Calculated properties

Within r²SCAN, Ta2O5 (space group I4/mmm) is found to have a cell volume V of 263.0 Å³, a number of formula units Z of 2 and a volume per atom of 18.79 Å³.
KNaAg2Se2 (space group P-3m1) was studied in PBEsol+D3(BJ) (remark: doubtful: it relaxed to a cell whose proportions differ from the given one's by over 8%), where its conventional cell volume (6 atoms) equals 131.5 Å³ and its volume per atom equals 21.92 Å³.
Within SevenNet-l3i5 (machine-learned potential), tetragonal Si2W is found to have a conventional cell volume (6 atoms) of 82.17 Å³ and a volume per atom of 13.70 Å³.
Within PET-MAD-S 1.6 (machine-learned potential), Be4CdS2Se3 (space group Imm2, No. 44) is found to have a cell volume of 358.6 Å³, a number of formula units Z of 2 and a volume per atom of 17.93 Å³.
Within HSE06, Sn3Ge4C (space group P3m1) is found to have a unit cell volume of 191.5 Å³, a number of atoms in the cell of 8 and a volume per atom of 23.93 Å³.
Within r2SCAN+U, BaCoDy2O5 (space group Pnma, No. 62) is found to have a unit cell volume (Z = 4) of 495.4 Å³.
Within rVV10, BiInSe3 (space group R3m) is found to have a conventional cell volume (hexagonal axes, 15 atoms) of 423.0 Å³.
Within PBEsol, CsNa2As (space group Pmmn) is found to have a volume of the unit cell (8 atoms) of 264.4 Å³.
Within r²SCAN, AuLi3 (space group Fm-3m, No. 225) is found to have a unit-cell volume of 245.0 Å³, a number of atoms in the cell of 16 and a volume per atom of 15.31 Å³.
Within MACE-MPA-0 (machine-learned potential), Co2FeGa3Zr3 (space group P-62m, No. 189) is found to have a conventional cell volume of 140.3 Å³ and a number of atoms in the cell of 9.
D019 MoRh3 was studied in PBEsol, where its unit cell volume equals 110.3 Å³ and its number of atoms in the cell equals 8.
AgBiInNi2 (space group P3m1, No. 156) was studied in SevenNet-0 (machine-learned potential), where its conventional cell volume (5 atoms) equals 93.85 Å³.
MoSe2Te2Ti (space group P3m1, No. 156) was studied in rev-vdW-DF2, where its unit cell volume (6 atoms) equals 141.4 Å³.
CMoSr (space group P4/nmm, No. 129) was studied in r²SCAN, where its unit cell volume equals 148.0 Å³ and its number of formula units Z equals 2.
Ba3Cu3Ge20 (space group Pm-3n, No. 223) was studied in r2SCAN+rVV10, where its volume of the unit cell (Z = 2) equals 1178 Å³.
Within r²SCAN, Al9TiW2 (space group Fmmm, No. 69) is found to have a unit cell volume of 721.0 Å³ and a number of atoms in the cell of 48.
Within r²SCAN, K2S3Sn (space group Cmc21, No. 36) is found to have a cell volume of 813.4 Å³ and a number of formula units Z of 4.
Within MACE-MPA-0 (machine-learned potential), CdHg2Zn2Te5 (space group I-4m2) is found to have a conventional cell volume of 678.8 Å³, a number of formula units Z of 2 and a volume per atom of 33.94 Å³.
Within r2SCAN+rVV10, Mo2Se8TaW (space group Cm, No. 8) is found to have a unit cell volume of 505.5 Å³ and a number of atoms in the cell of 24.
Within PET-OMat-S (machine-learned potential), Hf2Rh6C (space group Fm-3m) is found to have a unit cell volume (Z = 4) of 514.4 Å³.
ScTaBe7 (space group R-3m) was studied in r²SCAN, where its cell volume V (hexagonal axes, Z = 6) equals 580.5 Å³ and its volume per atom equals 10.75 Å³.
Within r2SCAN+rVV10, CaK2Se4Zr (space group C2/c, No. 15) is found to have a conventional cell volume (32 atoms) of 880.0 Å³.
Within r²SCAN, BW (space group P21/m, No. 11) is found to have a cell volume of 41.49 Å³ and a number of formula units Z of 2.
Within PBEsol, Ag2GaZn (space group Cmmm, No. 65) is found to have a cell volume (Z = 2) of 126.4 Å³.
Within PET-OMat-S (machine-learned potential), ZnCN2 (space group R-3m) is found to have a cell volume V (hexagonal axes) of 132.3 Å³ and a number of atoms in the cell of 12.
Within r²SCAN, Mg2Pt4B (space group Cmmm) is found to have a volume of the unit cell (Z = 2) of 208.9 Å³.
Within r2SCANh, B6Sr (space group Pm-3m, No. 221) is found to have a conventional cell volume of 73.29 Å³ and a number of atoms in the cell of 7.
Within r²SCAN, FeH6LiY (space group F-43m, No. 216) is found to have a unit cell volume of 290.5 Å³ and a number of atoms in the cell of 36.
Within PBEsol, CdO (space group P63/mmc, No. 194) is found to have a cell volume V (4 atoms) of 52.96 Å³.
Within PET-OMat-S (machine-learned potential), F4MnNa2 (space group I4/mmm, No. 139) is found to have a unit cell volume of 211.1 Å³ and a number of atoms in the cell of 14.
Within PBE, Be2H2Zr (space group P-3m1, No. 164) is found to have a unit cell volume (5 atoms) of 42.05 Å³.
EuMg2Si2 (space group Fmmm) was studied in PET-OMat-S (machine-learned potential), where its cell volume equals 433.3 Å³ and its number of atoms in the cell equals 20.